Task: estimate the r²SCAN with HSE06 band edges result for an interstitial Mo atom in Pb2ZrTiO6 (lead zirconate titanate 50/50) (space group R3m, rhombohedral) (remark: further charges may be stable).
Answer: number of unpaired electrons in the +6 charge state 0.00, number of unpaired electrons in the +5 charge state 1, number of unpaired electrons in the +4 charge state 2, number of unpaired electrons in the +2 charge state 4, number of unpaired electrons in the +1 charge state 3 and number of unpaired electrons in the 0 charge state 2

Q: What does r²SCAN with HSE06 band edges give for a Ta monovacancy in trirutile magnesium ditantalate?
A: The number of unpaired electrons in the 0 charge state is 1, the number of unpaired electrons in the -4 charge state is 1 and the number of unpaired electrons in the -5 charge state is 0.00.

Q: What does r²SCAN+rVV10 with HSE06 band edges give for a vanadium interstitial in VO(PO4) (oxovanadium(V) phosphate) (space group P4/n, tetragonal) (remark: further charges may be stable)?
A: The number of unpaired electrons in the +5 charge state is 0.00, the number of unpaired electrons in the +4 charge state is 1, the number of unpaired electrons in the +3 charge state is 2, the number of unpaired electrons in the +2 charge state is 3 and the number of unpaired electrons in the +1 charge state is 4.

Task: estimate the r²SCAN with HSE06 band edges result for substitutional Nb on the Hf site in MgHf2O5 (space group Cmcm, orthorhombic).
Answer: number of unpaired electrons in the +1 charge state 0.00, number of unpaired electrons in the 0 charge state 1 and number of unpaired electrons in the -1 charge state 2

Q: What does r²SCAN with HSE06 band edges give for substitutional C on the O site in BaTa2O6 (barium metatantalate) (space group P-31m, trigonal) (remark: further charges may be stable)?
A: The number of unpaired electrons in the +4 charge state is 0.00, the number of unpaired electrons in the +2 charge state is 0.00, the number of unpaired electrons in the +1 charge state is 1, the number of unpaired electrons in the -1 charge state is 1 and the number of unpaired electrons in the -2 charge state is 0.00.

Task: estimate the r²SCAN with HSE06 band edges result for Al on the Cu site in CuAlSeS (space group I212121, orthorhombic) (remark: further charges may be stable).
Answer: number of unpaired electrons in the +2 charge state 0.00, number of unpaired electrons in the 0 charge state 0.00 and number of unpaired electrons in the -1 charge state 1

Task: estimate the r²SCAN with HSE06 band edges result for Ag on the Te site in Ag2TeO3 (silver(I) tellurite) (space group P21/c, monoclinic).
Answer: number of unpaired electrons in the +2 charge state 1, number of unpaired electrons in the +1 charge state 0.00, number of unpaired electrons in the 0 charge state 1, number of unpaired electrons in the -1 charge state 0.00, number of unpaired electrons in the -2 charge state 1 and number of unpaired electrons in the -3 charge state 0.00

Q: What does r²SCAN with HSE06 band edges give for substitutional Si on the Al site in orthorhombic perovskite scandium orthoaluminate (remark: further charges may be stable)?
A: The number of unpaired electrons in the +1 charge state is 0.00 and the number of unpaired electrons in the 0 charge state is 1.